the study of a defect in HSE06 (with r²SCAN's lattice and size correction) run on BaSrSi2P4 (I-4), vacancy on the phosphorus sublattice (V_P) finished: donor ionisation energy EC − ED calculated with HSE06 = 1.29 eV, acceptor transition level of the defect above the valence band maximum (HSE06) = 0.61 eV, min(ET − EV, EC − ET) for the deepest defect level in HSE06 = 0.61 eV
the study of a defect in HSE06 (with r²SCAN's lattice and size correction) run on Ca2HfO4 (Pbam), substitutional iridium on the hafnium site (Ir_Hf) finished: donor ionisation energy EC − ED calculated with HSE06 = 3.45 eV, acceptor transition level of the defect above the valence band maximum (HSE06) = 2.86 eV, min(ET − EV, EC − ET) for the deepest defect level in HSE06 = 2.62 eV
the study of a defect in HSE06 (in r²SCAN+rVV10's lattice) run on AlTe (P6_3/mmc), hydrogen interstitial defect (H_i) finished: donor ionisation energy EC − ED calculated with HSE06 = 0.80 eV, acceptor transition level of the defect above the valence band maximum (HSE06) = 0.64 eV, min(ET − EV, EC − ET) for the deepest defect level in HSE06 = 0.64 eV, HSE06 formation energy of H_i⁺ at the VBM (H2 gas reference) = 0.81 eV
the study of a defect in HSE06 (on r²SCAN's structures) run on Cu2Cd3Ge2S8 (P-4), S vacancy finished: donor ionisation energy EC − ED calculated with HSE06 = 1.61 eV, HSE06-calculated depth of the deepest anion vacancy defect level, measured from the nearer of the VBM and CBM = 0.37 eV
a hydrogen-like model (on r²SCAN+rVV10's band mass) run on WSeS (P-3m1), interstitial Ag (remark: a hydrogen-like estimate) finished: donor ionisation energy EC − ED calculated with HSE06 = 0.07 eV, min(ET − EV, EC − ET) for the deepest defect level in HSE06 = 0.07 eV